{"formula": "Pt2AgAu", "sg": "#99", "xc": "r2SCAN", "electric field gradient Vzz at Ag [×10²¹ V/m²]": -2.45, "quadrupole asymmetry parameter for silver": 0.00}
{"formula": "CsEuO2", "sg": "#194", "xc": "r2SCAN", "magnetic moment at the Eu site [μ_B]": 6.02, "magnetic moment at the O site [μ_B]": -0.11}
{"formula": "C16H18ClNO2S", "sg": "#2", "xc": "r2SCAN+rVV10", "electric field gradient Vzz at N [×10²¹ V/m²]": -7.35, "quadrupole asymmetry parameter for nitrogen": 0.31, "N quadrupolar coupling constant CQ (absolute value) [MHz]": 3.63, "highest nuclear quadrupole resonance frequency of nitrogen [MHz]": 3.00, "electric field gradient Vzz at S [×10²¹ V/m²]": -18.1, "quadrupole asymmetry parameter for sulfur": 0.24}
{"formula": "Ti3Cu4/AlSb(110)", "xc": "r2SCAN", "areal energy density of the interface [J/m²]": 0.32}
{"formula": "Mo2Ag2CuAl3", "sg": "#99", "xc": "BEEF-vdW", "near-Fermi-level density of states (DOS, window half-width ≈ 0.2 eV) [states/eV per atom]": 0.570}
{"formula": "Zr2Co2Au", "sg": "P4/mbm", "case": "(100) surface, 10.4 Å film", "xc": "EV93", "calculated VBM–CBM gap [eV]": 0.00}
{"formula": "Na8CmO6", "sg": "#2", "xc": "HSE06", "calculated VBM–CBM gap [eV]": 1.56}
{"formula": "rutile tin dioxide", "case": "diffusion of tin-site silicon via tin vacancies, q=-4", "xc": "RPA+ on r2SCAN's orbitals", "remark": "this method missed its lab check", "Em along [0 0 1] [eV]": 2.18}
{"formula": "ordered PbCdS1.5Te0.5", "sg": "#8", "case": "ε_[010] = +0.8%, uniaxial", "xc": "PET-MAD-S 1.6 (machine-learned potential)", "lowest zone-centre optic mode frequency (negative when imaginary) [cm^-1]": 31.93}
{"formula": "CSi9", "sg": "#160", "xc": "PBEsol", "remark": "without LO-TO splitting", "highest phonon wavenumber at q = 0 (without LO–TO splitting) [cm^-1]": 723}
{"formula": "3R-WS2", "sg": "R3m", "case": "+3% shear strain between [1-100] and [11-20]", "xc": "HSE06+D3", "mean distance to the closest neighbouring atom [Å]": 2.379, "shortest W–neighbor distance in the first coordination shell [Å]": 2.379, "distance from W to its farthest first-shell neighbor [Å]": 2.403}
{"formula": "HgCd2SeS2", "sg": "#36", "xc": "HSE06+SOC", "thermoelectric power of the undoped crystal at 900 K [μV K⁻¹]": -589}
{"formula": "BaCuP", "sg": "#194", "xc": "r2SCAN", "bulk-to-shear modulus ratio": 1.56, "longitudinal acoustic velocity [km/s]": 4.62, "transverse speed of sound [km/s]": 2.71, "average elastic wave velocity vm [km/s]": 3.01, "Debye characteristic temperature [K]": 314, "minimum lattice contribution to the thermal conductivity [W/(m K)]": 0.69}
{"formula": "K4Pa3UTe8", "sg": "#166", "xc": "r2SCAN+rVV10", "Bader partial charge averaged over K sites [e]": 0.78, "Bader partial charge averaged over Pa sites [e]": 1.73, "Bader partial charge averaged over U sites [e]": 1.66, "Bader partial charge averaged over Te sites [e]": -1.25}
{"formula": "amorphous Hf0.78Y0.22O1.087N0.535", "xc": "r2SCAN+rVV10", "remark": "a learned potential made the glass", "mass per unit volume [g/cm^3]": 8.86}
{"formula": "Rb4AuI3", "sg": "Cmmm", "case": "at 4 GPa", "xc": "CAM-B3LYP", "calculated VBM–CBM gap [eV]": 6.72}